Simulation summary

When a nearest-neighbor Lu$_{\mathrm{Hf}}$–Lu$_{\mathrm{Hf}}$ pair in monoclinic HfO$_{2}$ is calculated with HSE06 (remark: the host may rearrange around Lu_Hf–Lu_Hf(+1); a lower state of Lu_Hf–Lu_Hf(+1) may be missing), the net magnetic moment of the defect with charge +1 is 1 μB.

We ran HSE06 on a nearest-neighbor Sc$_{\mathrm{Hf}}$–Y$_{\mathrm{Zr}}$ pair in ordered Hf$_{0.5}$Zr$_{0.5}$O$_{2}$ [#7] (ordered alloy phase) and found that its net magnetic moment of the defect with charge 0 is 0 μB and its net magnetic moment of the defect with charge -2 is 0 μB.